Within r2SCAN meta-GGA, TiV3O8 (Cm, no. 8) is found to have a formation energy relative to the convex hull of 19 meV per atom, a cohesive energy of 6.24 eV per atom, an electronic density of states at the Fermi level N(EF) of 0.12 per eV per atom, a γ_bare of 3.5 mJ/(mol K²) and a ρ of 3.99 g cm⁻³.